Calculated properties

We ran PET-OMat-S+D3(BJ) (machine-learned potential) on Ba4CaTe5 (I4/mmm) and found that its cell volume V is 814.0 Å³ and its number of formula units Z is 2. When Mg3CuO4 (Pm-3m) is calculated with LAK, the cell volume V is 74.84 Å³, the number of formula units Z is 1 and the volume per atom is 9.355 Å³. We ran DFT (PBEsol) on tetragonal YScN2 (P4/mmm, #123) and found that its cell volume V is 51.38 Å³ and its number of atoms in the cell is 4. We ran r2SCAN meta-GGA on tetragonal CaGaN (P4/nmm, #129) and found that its cell volume V is 95.22 Å³ and its number of formula units Z is 2. We ran DFT (PBEsol) on monoclinic ZnSnGeO5 (C2/c, #15) and found that its cell volume V is 417.9 Å³ and its number of formula units Z is 4. We ran r²SCAN+rVV10 on tetragonal Ga2MoO6 (P42/mnm, #136) and found that its cell volume V is 184.3 Å³ and its number of formula units Z is 2. When cubic bismuth pyrotitanate (Bi2Ti2O7) (Fd-3m, #227) is calculated with SevenNet-l3i5 (machine-learned potential), the cell volume V (Z = 8) is 1128 Å³ and the volume per atom is 12.82 Å³. When rhombohedral In2Al3P4As (R3m, #160) is calculated with DFT-LDA, the cell volume V (hexagonal axes, 30 atoms) is 671.1 Å³. When monoclinic VCr3Mo2Ge2 (C2, #5) is calculated with MACE-MPA-0 (machine-learned potential), the cell volume V (16 atoms) is 216.1 Å³. When trigonal CoCuAl3 (P3m1, #156) is calculated with DFT (PBE), the cell volume V (Z = 1) is 71.55 Å³ and the volume per atom is 14.31 Å³. We ran DFT (PBE) on BaThIr7 (R-3m) and found that its cell volume V (hexagonal axes, Z = 6) is 1018 Å³. When orthorhombic tantalum nickel sulfide (Ta2NiS5) (Cmcm, #63) is calculated with r2SCAN meta-GGA, the cell volume V is 663.7 Å³ and the number of formula units Z is 4. When monoclinic Sn3SiO5 (Cc, #9) is calculated with r2SCAN meta-GGA, the cell volume V is 588.6 Å³ and the number of atoms in the cell is 36. When cubic Ag3Pd (Pm-3m, #221) is calculated with DFT (PBE), the cell volume V is 68.43 Å³ and the number of atoms in the cell is 4. We ran r²SCAN+rVV10 on monoclinic Cs2YPuSe4 (P2/m, #10) and found that its cell volume V (Z = 1) is 262.7 Å³. When tetragonal BaCaZr2O6 (P4/mmm, #123) is calculated with DFT (PBEsol), the cell volume V is 142.3 Å³ and the number of atoms in the cell is 10. We ran HSE06+D3 on Pt4SeS7 (Pm) and found that its cell volume V is 233.4 Å³, its number of formula units Z is 1 and its volume per atom is 19.45 Å³. We ran DFT (PBEsol) on InAl2NAs2 (P3m1) and found that its cell volume V (Z = 1) is 120.6 Å³. When orthorhombic Hf5TiCo4Li6 (Amm2, #38) is calculated with MACE-MPA-0 (machine-learned potential), the cell volume V is 532.4 Å³ and the number of formula units Z is 2. When monoclinic LuTiO3Cl (C2/m, #12) is calculated with DFT (PBE), the cell volume V is 356.4 Å³ and the number of formula units Z is 4. We ran HSE06 hybrid DFT on tetragonal V3Cu2 (I4/mmm, #139) and found that its cell volume V is 125.5 Å³ and its number of atoms in the cell is 10. We ran r2SCAN meta-GGA on Sr2Pt3InGe4 (P-4m2) and found that its cell volume V is 205.4 Å³ and its number of formula units Z is 1. We ran r2SCAN meta-GGA on trigonal HfNb2Ti3N6 (P312, #149) and found that its cell volume V (12 atoms) is 127.1 Å³. When VCr3Se5S (P1) is calculated with r2SCAN meta-GGA, the cell volume V (10 atoms) is 199.3 Å³.